DFT results

Formula & Space group & Theory & Energy of mixing from InGa3P4 and InAl3P4 in the Pmm2 structure [meV/atom] \\
\hline
InAl2GaP4 & Pmm2 & HSE06 & 0.147 \\